compound, symmetry, case, method, remark, result
tetragonal Pd4Se(001) on top of cubic NaCl(100), -, -, r²SCAN+rVV10, -, shortest distance across 2.54 Å; interface dipole 1.25 eV
Mg5Pd6Ga, Immm, -, r²SCAN, -, interband ε2 (0.5 eV) 81; interband ε2 (0.75 eV) 22; interband ε2 (1 eV) 9.7; interband ε2 (1.25 eV) 5.8; interband ε2 (1.5 eV) 4.7; interband ε2 (2 eV) 6.0
alpha-PbO2-type stannic oxide, Pbcn, -, r²SCAN, -, magnetic moment 0.00 μB per atom
Sc4AgAl, C2/m, -, r²SCAN, -, plasma frequency 2.84 eV; rms Fermi velocity 3.24 ×10⁵ m/s; resistivity times mean free path 21.4 ×10⁻¹⁶ Ω m²; lowest plasma frequency 2.36 eV; highest plasma frequency 3.40 eV; resistivity times mean free path along best axis 16.6 ×10⁻¹⁶ Ω m²
PbPtF6, R-3m, -, r²SCAN, -, r2SCAN gap without the coupling 2.43 eV
Fe2Ti3Nb(PO4)6, P1, -, HSE06, -, calculated band gap 1.48 eV
MgSb2Se4, C2/m, -, HSE06 + SOC, -, "undoped Seebeck coefficient (best conducting, 600 K) -924 μV/K; undoped Seebeck coefficient (best conducting, 900 K) -612 μV/K; undoped Seebeck coefficient (second, 600 K) -96 μV/K; undoped Seebeck coefficient (second, 900 K) -61 μV/K; undoped Seebeck coefficient (third, 600 K) 193 μV/K; undoped Seebeck coefficient (third, 900 K) 135 μV/K"
BaMo2O5(SeO3)2, Cmc21, valence-band holes, r²SCAN + SOC, "The holes are so heavy that they may hop rather than move in bands, which the calculation assumes", Seebeck coefficient at 300 K (doping 1e+18 per cm³) 705 μV/K; Seebeck coefficient at 300 K (doping 1e+19 per cm³) 506 μV/K; Seebeck coefficient at 300 K (doping 1e+20 per cm³) 310 μV/K; Seebeck coefficient at 300 K (doping 1e+21 per cm³) 130 μV/K
KGeH3, P21/m, -, HSE06, -, calculated band gap 3.11 eV
Ti3Co2Ni, P4/mmm, -, r²SCAN, -, states at the Fermi level 0.93 per eV per atom
BiCuO2, C2/m, -, r²SCAN, -, "electrons per atom (filled shells, O 2p) 5.1; band centre from the valence band top (filled shells, O 2p) -3.77 eV"
BaPtAl9, P63/mmc, -, r²SCAN, -, states at the Fermi level 0.25 per eV per atom
ordered Zr0.5Ti0.5N, P4/mmm, temperature: 600 K, r²SCAN, -, frequency below which heat is carried (50%) 118 cm-1; frequency below which heat is carried (90%) 223 cm-1
Ca2GaSbO6, P21/c, -, r²SCAN, -, calculated band gap 3.28 eV
Si2As2O7, P-3, -, r²SCAN+rVV10, -, density 3.02 g/cm³; cohesive energy 5.42 eV/atom
Ce3Al, P63/mmc, -, r²SCAN, -, spin moment of Ce 0.79 μB